Computed values

Calculations on SrGe₆N₈ (space group Imm2) with r²SCAN yield an electron Frohlich coupling of 2.92, an electron polaron binding of 118 meV, an electron polaron mass of 1.8 m_e, a hole Frohlich coupling of 4.02, a hole polaron binding of 167 meV and a mean longitudinal polar phonon of 39 meV.